Calculated properties

When FeSe2(101) [Pnnm] covered by PbTiO3(110) [Pm-3m] is calculated with r2SCAN+rVV10, the work of interfacial separation is 0.92 J/m2, the shortest film–substrate distance is 1.88 Å and the interfacial dipole energy is -0.51 eV.
When the (01-12) facet of Sc8CN3 [R-3m] (Sc4CN termination above Sc4N2) is calculated with DFT (r2SCAN), the work function Φ is 2.7 eV.
When Tm2MgSe4 spinel is calculated with r2SCAN+rVV10, the bulk modulus B is 61 GPa.
When the (111) facet of ScPt5Si [P4/mmm] is calculated with DFT-PBEsol, the work function Φ is 5.0 eV.
When ordered In0.75Ga0.25N [Cm] is calculated with DFT (r2SCAN) (remark: without LO-TO splitting), the highest phonon wavenumber at q = 0 (without LO–TO splitting) is 618 1/cm.
When NiCoFeF6 [P4_2nm] is calculated with r2SCAN+U, the elastic constant C11 is 134 GPa, the elastic constant C12 is 110 GPa, the elastic constant C13 is 95.0 GPa, the elastic constant C33 is 202 GPa, the elastic constant C44 is 37.3 GPa and the elastic constant C66 is 92.9 GPa.
When KVMo2O8 [C2/c] is calculated with r2SCAN with spin–orbit coupling, the μ₀M_spin is 0.12 T.
When Co2NbSi2 [I4/mmm] is calculated with DFT (r2SCAN), the lowest zone-centre optic mode frequency (negative when imaginary) is 149.8 1/cm.
We ran PET-OMat-S (machine-learned potential) on Sc4In3Te [Cmmm] and found that its volume per atom is 25 A^3/atom.
When Ca2ZrS4 [Pbam] is calculated with hybrid DFT (HSE06), the calculated energy gap is 2.2 eV.
When CuCr3O8 [C2/m] is calculated with r2SCAN with spin–orbit coupling, the Cu orbital moment for magnetization along [1 0 0.69] is 0.004 μ_B and the Cu orbital moment for magnetization along [−0.39 0 1] is 0.010 μ_B.
When Te_{i} in gamma-tellurium dioxide is calculated with r2SCAN with HSE06 band edges, the zero-phonon line for electron capture in charge state +1 is 2.16 eV, the Franck–Condon relaxation energy on electron trapping by the +1 charge state is 1.01 eV, the ⟨ħω⟩ (e⁻ capture, initial q = +1) is 39 meV, the Huang–Rhys factor S (lower bound, electron capture, q = +1) is 25.5, the classical activation energy for non-radiative electron capture by a centre of charge +1 is 0.33 eV and the emission peak energy for radiative electron capture in charge state +1 is 1.15 eV.
When Mg4Ag2In [R-3m] is calculated with DFT (r2SCAN), the bulk modulus B is 51 GPa.
We ran HSE06 with spin–orbit coupling on p-type transport in Y3CuSnS7 [P6_3] and found that its thermoelectric power at room temperature and a carrier density of 1e+18 cm⁻³ is 555 μV K⁻¹, its thermoelectric power at room temperature and a carrier density of 1e+19 cm⁻³ is 358 μV K⁻¹, its thermoelectric power at room temperature and a carrier density of 1e+20 cm⁻³ is 172 μV K⁻¹ and its thermoelectric power at room temperature and a carrier density of 1e+21 cm⁻³ is 46 μV K⁻¹.
When YIr2Al3 [P6/mmm] is calculated with DFT (r2SCAN), the Fermi-level DOS including spin-orbit effects is 0.40 per eV per atom and the cohesive energy including spin-orbit coupling is 5.50 eV/atom.
We ran PET-MAD-S 1.6 (machine-learned potential) on HfNb2N3 [P-6m2] and found that its G_Hill is 182.2 GPa, its Young's modulus E in the Hill approximation is 438.9 GPa, its elastic constant C11 is 498.4 GPa, its elastic constant C12 is 158.9 GPa, its elastic constant C13 is 84.81 GPa and its elastic constant C33 is 570.3 GPa.
We ran DFT (r2SCAN) on a dilute Al impurity in kagome iron monostannide [P6/mmm] (remark: it replaces Sn) and found that its solution enthalpy at the solid solubility limit is 0.34 eV, its change in volume on solute incorporation is -8.5 Å³ per solute atom and its impurity moment μ_imp is -0.1 μ_B.
We ran HSE06+D3 on orthorhombic SiS2 [Ibam] and found that its formation energy is -0.7 eV/atom. When SiS2 (Ibam) is measured, the formation enthalpy is -0.8658 eV/atom (298 K).
When amorphous Zr77Ni9P8Ta6 is calculated with DFT (r2SCAN) (remark: a learned potential made the glass), the specific heat capacity in the harmonic approximation at 500 K is 0.276 J/(g K) and the specific heat capacity in the harmonic approximation at 600 K is 0.277 J/(g K).
When the (100) facet of Mn2Pd7Sn3 [I4/mmm] is calculated with DFT (r2SCAN), the γ_surf is 1.2 J/m2.
We ran DFT (LDA) on MoSi2-type Ti2Pd [I4/mmm] and found that its formation energy is -0.5 eV/atom.
When ordered Rb1.5Na0.5MnO4 [P-3m1] is calculated with r2SCAN+U, the volume per atom is 17 A^3/atom.
We ran DFT (r2SCAN) on Ca2InIrO6 [P2_1/c] and found that its shear modulus is 67.2 GPa, its E is 177 GPa, its Poisson ratio is 0.32, its ρ is 6.56 g/cc, its incompressibility K is 161 GPa and its universal elastic anisotropy index is 0.13.
We ran r2SCAN+rVV10 on ordered W0.5Mo0.5Se0.5S1.5 [P3m1] and found that its elastic constant C11 is 232 GPa, its elastic constant C12 is 55.6 GPa, its elastic constant C13 is 10.6 GPa, its elastic constant C33 is 49.5 GPa, its elastic constant C44 is 15.7 GPa and its elastic constant C14 is 0.0 GPa.